Computed values

GGA-PBEsol run on Ag4SiGeSe2Te4 in Cm finished: unit cell volume (24 atoms) = 667.7 Å³
r²SCAN run on Sn2Ni4SeS5 in Cm finished: unit cell volume = 418.0 Å³, number of formula units Z = 2, volume per atom = 17.42 Å³
GGA-PBEsol run on BaW2O6 in P-31m finished: unit cell volume = 137.5 Å³, number of atoms in the cell = 9
rev-vdW-DF2 run on Cs2Sc2As2O in I4/mmm finished: unit cell volume (Z = 2) = 367.3 Å³, volume per atom = 26.23 Å³
DFT-LDA run on zinc-blende GaSb in F-43m finished: unit cell volume (8 atoms) = 221.0 Å³, volume per atom = 27.62 Å³
GGA-PBE run on BiRuO3 in R3c finished: unit cell volume (hexagonal axes) = 369.2 Å³, number of atoms in the cell = 30
GGA-PBE run on TaRuO4 in P21/c finished: unit cell volume (Z = 2) = 125.2 Å³
r²SCAN run on orthorhombic bismuth orthotantalate finished: unit cell volume (Z = 4) = 332.9 Å³, volume per atom = 13.87 Å³
r²SCAN run on Ca2ZnO2Cl2 in I4/mmm finished: unit cell volume (14 atoms) = 230.1 Å³
r2SCAN+D4 run on titanium(IV) sulfide in R-3m finished: unit cell volume (hexagonal axes, Z = 3) = 192.2 Å³
PET-OMat-S (machine-learned potential) run on CoPt3Ni2 in P4/mmm finished: unit cell volume = 80.19 Å³, number of atoms in the cell = 6
SG4 run on Cd3Be2S4Se in R3m finished: unit cell volume (hexagonal axes, 30 atoms) = 623.8 Å³
HSE run on tungstic oxide in P6 finished: unit cell volume = 341.8 Å³, number of atoms in the cell = 24
r2SCAN+rVV10 run on Tm16SbTe26 in C2 finished: unit cell volume (Z = 2) = 2866 Å³, volume per atom = 33.32 Å³
r2SCAN+rVV10 run on CaY3Pt2 in Pmc21 finished: unit cell volume = 300.7 Å³, number of formula units Z = 2, volume per atom = 25.06 Å³
HISS+SOC run on Be2Au in Fd-3m finished: unit cell volume = 259.4 Å³, number of formula units Z = 8
r²SCAN run on Ni9Sb2As in P4/mmm finished: unit cell volume = 145.6 Å³, number of atoms in the cell = 12, volume per atom = 12.13 Å³
GGA-PBEsol run on RuRh5 in Cmmm finished: unit cell volume (12 atoms) = 161.7 Å³
r²SCAN run on VMnH4 in P4/mmm finished: unit cell volume = 40.38 Å³, number of atoms in the cell = 6
BLYP run on Rb2LaBiTe4 in P2/m finished: unit cell volume = 350.6 Å³, number of formula units Z = 1
MACE-MPA-0+D3(BJ) (machine-learned potential) run on Cs2NaAuCl6 in I4/mmm finished: unit cell volume (20 atoms) = 605.9 Å³
PBEsol+D3(BJ) run on silver(I) selenide in Fm-3m finished: unit cell volume = 238.7 Å³, number of atoms in the cell = 12
LAK run on HfTi6C7 in R-3m finished: unit cell volume (hexagonal axes, Z = 3) = 449.6 Å³
rVV10 run on Li2IrI5Br in Cm finished: unit cell volume = 549.9 Å³, number of formula units Z = 2